Simulation summary

DFT-r2SCAN gives tetragonal LiCa2CuN2 in P42/mnm, tetragonal a bulk modulus of 82 GPa.

DFT-r2SCAN predicts that V2W3N5 in Cm has a density of states within about 0.4 eV of the Fermi level of 0.508 states/eV per atom.